trigonal Ca3In2Te4 [P-3m1, no. 164] by r2SCAN meta-GGA -> net magnetic moment 0.00 μB/formula unit